r2SCAN+U gives Tl2FeHfO6 (R3, #146) a volume of the conventional unit cell (hexagonal axes) of 382.2 Å³ and a number of atoms in the cell of 30.
PBEsol gives SrPtAl (P-62m, #189) a conventional cell volume of 190.8 Å³, a number of formula units Z of 3 and a volume per atom of 21.20 Å³.